Computed values

formula; symmetry; system; theory; remark; result; experiment
Ni2Al; Cmc21; -; HISS; -; theoretical band gap 0.0 eV; -
tetragonal CdSiP2; No. 122; -; DFT (PBEsol); -; bulk modulus 83 GPa; bulk modulus = 97 GPa (chalcopyrite)
Lu3PO3; C2/m; -; r2SCAN meta-GGA; -; "hole mass (along b) 0.14 m_e; hole mass (at 4° from the normal to the bc plane) 3.3 m_e; hole mass (at 4° from c) 7.3 m_e"; -
tetragonal VAg; No. 129; at 16 GPa; revTPSS; -; "density of states within about 0.2 eV of the Fermi level 0.992 states/eV per atom; mean Fermi velocity 3.067 10⁵ m/s"; -
BaAlV2O8; P-3m1; -; r2SCAN meta-GGA; -; "unscreened plasma energy of free electrons 1.09 eV; least unscreened plasma energy over polarisations 0.62 eV; lowest plasmon 1.02 eV; width of clear window above plasmon 3.02 eV; sunlight absorbed by an opaque piece 85 %; daylight through a 10 nm film 96 %"; -
hexagonal VMnGa; No. 194; -; r2SCAN meta-GGA; -; "site moments (V) -1.69 μB; site moments (Mn) 3.46 μB"; -
rhombohedral Tl2MnGeCl6; No. 148; -; r2SCAN+U+rVV10; -; "electron mass (in the ab plane) 0.69 m_e; electron mass (along c) 0.64 m_e"; -
tetragonal AuAg4; No. 139; -; r2SCAN meta-GGA; -; density of states within about 0.2 eV of the Fermi level 0.238 states/eV per atom; -
Ca2Zn3Ga2; C2/m; -; r2SCAN meta-GGA; -; resistivity times mean free path along worst axis 22.4 ×10⁻¹⁶ Ω m²; -
monoclinic K3HoBr6; No. 14; -; r2SCAN+rVV10 shifted to the HSE06 gap; 4f levels left out; "onset of direct absorption at 1 per μm 5.93 eV; theoretical onset above band gap 0.03 eV; onset of direct absorption at 10 per μm 6.04 eV; direct absorption at 589 nm 0.00 per μm; efficiency of an ideal solar cell 0.5 μm thick by direct absorption 0.0 %"; -
WGe2; Pnma; -; r2SCAN+SOC; The undoped crystal's own electrons and holes change the coefficient by 10 μV/K or more up to 10²¹ per cm³ at 300 K, up to 10²¹ at 600 K and up to 10²¹ at 900 K, and the second set's often at heavier doping and lower temperature too. Those values hang on the overlap, and on giving electrons and holes the same relaxation time. HSE06 gives these bands no gap; "undoped Seebeck coefficient with scattering by density of states (300 K) -12 μV/K; undoped Seebeck coefficient with scattering by density of states (600 K) -15 μV/K; undoped Seebeck coefficient with scattering by density of states (900 K) -24 μV/K"; -
tetragonal Li5Pt2Si; No. 115; -; r2SCAN meta-GGA; -; "absorption of a small sphere in water (400 to 700 nm) 26 μm²/μm³; absorption of a small sphere in water (700 to 1350 nm) 4.0 μm²/μm³"; -
orthorhombic Ta2NbPd3(102) surface; No. 51; -; r2SCAN meta-GGA; -; surface energy 2.3 J/m2; -
SrNi4P3; P4/mmm; -; r2SCAN meta-GGA; -; resistivity times mean free path along worst axis 52.8 ×10⁻¹⁶ Ω m²; -
cubic TiMnRhGe; No. 216; -1.6% biaxial strain in the (001) plane; r2SCAN meta-GGA; -; volume 13 Å³/atom; -
monoclinic Pb2PdBr6(001) surface; No. 14; Br-terminated, with Br and Pb beneath, from the bulk band edges; HSE06 hybrid DFT; -; surface ionization energy 6.8 eV; -
La2Ni3Rh; R-3m; -; r2SCAN meta-GGA; -; "unscreened plasma energy of free electrons 3.52 eV; least unscreened plasma energy over polarisations 3.40 eV; lowest plasmon 10.87 eV; sunlight absorbed by an opaque piece 41 %; daylight through a 10 nm film 21 %; width of hyperbolic range 0.00 eV"; -
monoclinic KH2PO3S; No. 8; -; r2SCAN meta-GGA; -; "electron Frohlich coupling 2.58; electron polaron binding 143 meV; electron polaron mass 0.77 m_e; mean longitudinal polar phonon 53 meV"; -
orthorhombic CuTaS3; No. 62; -; AMSET without the carriers' screening of phonons (r2SCAN's bands fitted to HSE06's, with spin-orbit coupling); -; "share of polar phonons in the pure crystal's scattering of holes at 900 K 94 %; ratio of the best axis's peak power factor with holes at 900 K by AMSET to the worst axis's at that doping 7.5; peak power factor with holes at 900 K by AMSET along the best axis 43.7 μW/(cm K²); conductivity with 10¹⁹ holes per cm³ at 900 K by AMSET 7 S/cm; mobility with 10¹⁹ holes per cm³ at 900 K by AMSET 4 cm²/(V s)"; -
orthorhombic Sc2Pt3Al5; No. 36; -; r2SCAN meta-GGA; -; volume 17 Å³/atom; -
Ag2CO3; P21/m; -1% uniaxial strain along [001]; HSE06 hybrid DFT; -; theoretical band gap 2.1 eV; unstrained Ag2CO3 (monoclinic, P21/m): band gap = 2.5 eV
trigonal K2VS2F; No. 164; -; r2SCAN meta-GGA; -; "mean Bader charge (K) 0.83 e; mean Bader charge (V) 1.57 e; mean Bader charge (S) -1.18 e; mean Bader charge (F) -0.87 e"; -
cubic Ba2RuInO6; No. 225; -; PBEsol+SOC; not the ground state; "largest spin moment on one atom 1.865 μB; largest orbital moment on one atom, in size 0.040 μB"; -
amorphous In0.7Mg0.2Sn0.1O1.45; -; -; r2SCAN+rVV10; a learned potential made the glass; density 6.22 g/cm³; -
monoclinic Pt2Sb; No. 12; -; r2SCAN meta-GGA; -; "mean Bader basin volume (Pt) 18.8 Å³; mean Bader basin volume (Sb) 17.6 Å³"; -
hexagonal Mn2Rh3Ge; No. 194; -; DFT (PBEsol); not the ground state; volume 15 Å³/atom; -
hexagonal SrSi4O9; No. 188; -; TM; -; theoretical band gap 4.3 eV; -
spinel ZnCr2Se4; -; -; r2SCANh; -; volume 21 Å³/atom; -
monoclinic Ga2V4O9; No. 15; -; r2SCAN+U; -; theoretical least direct gap 1.00 eV; -
Hf2FeAg; P4/mmm; -; r2SCAN meta-GGA; -; "mean Bader charge (Hf) 1.25 e; mean Bader charge (Fe) -1.34 e; mean Bader charge (Ag) -1.16 e"; -
triclinic BaAu2Te2S6; No. 2; -; r2SCAN+rVV10; -; "mean Bader basin volume (Ba) 28.2 Å³; mean Bader basin volume (Au) 32.5 Å³; mean Bader basin volume (Te) 23.2 Å³; mean Bader basin volume (S) 30.0 Å³"; -
YAlSe3; Cmc21; -; r2SCAN+rVV10; -; volume 27 Å³/atom; -